Calculated properties

We ran r²SCAN shifted to the HSE06 gap on Sn2CaO5 in Cmcm and found that its refractive index in the long-wavelength limit is 1.86, its clamped-ion dielectric permittivity ε(∞) is 3.45, its n at 589 nm is 1.90, its long-wavelength refractive-index anisotropy is 0.036, its Δn at 589 nm is 0.040 and its constringence is 28. We ran r2SCAN on Pt3Pr2Si5 in Ibam and found that its compression modulus is 147 GPa. When Ti3InN(100) [Pm-3m] on TiSe2(0001) [P-3m1] is calculated with r²SCAN+rVV10, the W_sep is 1.67 J/m2, the closest atomic contact across the interface is 2.54 angstrom and the work function of the film minus that of the substrate is -1.77 eV. When V3O in P4/nmm is calculated with r2SCAN, the mass density is 6.07 g/cm3, the E_hull (compound itself excluded from the hull) is 27 meV per atom, the cohesive energy (E_coh) is 5.35 eV atom⁻¹ and the D(EF) is 0.55 per eV per atom. When MgCo2O4 in Pnma is calculated with Boltzmann equation in r²SCAN, the r2SCAN BTE coherent share of κ_lat at room temperature is 4.54 %, the max/min LTC anisotropy at room temperature (DFT-r2SCAN + BTE) is 3.97, the κ_lat along the lowest-conductivity axis (T = 300 K, BTE, r²SCAN) is 6.62 W/m·K, the average phonon broadening relative to mode frequency at room temperature from the BTE with the r2SCAN functional is 1.17 % and the average lattice thermal conductivity at room temperature from the Boltzmann transport equation with r2SCAN is 14.21 W/m·K. We ran r2SCAN on ZnSrGe in P6_3/mmc and found that its shear elastic modulus is 38.7 GPa, its Young's modulus is 92.8 GPa, its Poisson ratio (ν) is 0.20, its mass density is 5.08 g/cm3, its bulk modulus under hydrostatic loading is 50.1 GPa and its Ranganathan–Ostoja-Starzewski anisotropy index is 0.39. We ran r²SCAN+rVV10 on WZr3N6 in Iba2 and found that its mass density is 7.16 g/cm3, its E_hull (compound itself excluded from the hull) is 24 meV per atom and its cohesive energy (E_coh) is 6.96 eV atom⁻¹. We ran PBEsol on ordered Sn0.4Si0.6 in Imm2 and found that its average DOS within approximately ±0.2 eV of the Fermi level is 0.078 states/eV per atom.